First-principles data

At the r2SCAN+U+rVV10 level, Ba2FeO3Br in P4/nmm, #129 shows a total magnetic moment of 0.00 μB per formula unit.